Computed values

Co2 Fe2 S2 Sb5 Sc2 Sr2 Ta3 in I-4m2 | DFT (r2SCAN) | conventional cell volume (Z = 2) 740.5 Å³ | volume per atom 20.57 Å³